1. tetragonal Li3CaCuTe3 (space group I-4m2): r2SCAN+rVV10 volume 22.9 Å³/atom
2. cubic TiTa3 (space group Fm-3m): DFT-r2SCAN magnetisation 0.19 T, spin polarisation at Fermi level 3 %
3. BaRh3P2 (space group C2/m): DFT-r2SCAN states at the Fermi level 0.49 per eV per atom
4. tetragonal RbKMg2Sb2 (space group P4mm): MACE-MPA-0 (machine-learned potential) bulk modulus 22 GPa
5. WCrRhIr (space group Pmmm): DFT-r2SCAN field gradient Vzz (W) 4.72 ×10²¹ V/m², field gradient Vzz (Cr) -0.62 ×10²¹ V/m², quadrupole coupling size (Cr) 2.23 MHz, highest NQR line (Cr) 1.14 MHz
6. monoclinic Hg2SnS2Br2 (space group P2_1/c): r2SCAN+rVV10 net moment 0.00 μB/atom
7. orthorhombic La6Zn5Bi (space group Cmmm): DFT-r2SCAN interband ε2 (0.5 eV) 50, interband ε2 (0.75 eV) 41, interband ε2 (1 eV) 38, interband ε2 (1.25 eV) 37, interband ε2 (1.5 eV) 33, interband ε2 (2 eV) 21
8. Sc5ZnSn3 (space group P63/mcm): DFT-r2SCAN mean interband ε2 from 800 to 2500 nm 27